Simulation summary

With SevenNet-0 (machine-learned potential), we obtain for NiGe2 (Pnnm) a volume of the unit cell (Z = 2) of 96.16 Å³.
Calculations on NbPt₂W (Pmmm) with OFR2 yield a volume of the unit cell of 62.08 Å³ and a number of atoms in the cell of 4.
With HSE06+D3, we obtain for I₂SSr₂ (R-3m) a volume of the unit cell (hexagonal axes) of 563.3 Å³, a number of formula units Z of 3 and a volume per atom of 37.56 Å³.
Calculations on AsInO₄ (I4₁/a) with r²SCAN yield a volume of the unit cell (24 atoms) of 261.2 Å³ and a volume per atom of 10.88 Å³.